Crystal; Space group; Theory; Remark; net spin moment [μB per atom]
CuMg₂AlSe₄; I-4; HSE06; -; 0.00
tundrite-(Ce) (Na₂Ce₂TiSiO₆(CO₃)₂); -; r2SCAN+U; -; 0.10
K3SeI; Pnma; r2SCAN+rVV10; -; 0.00
Mn3Al2Si3O12; Ia-3d; revPBE+D3; "D3 may have made this false; in its own antiferromagnetic order"; 0.00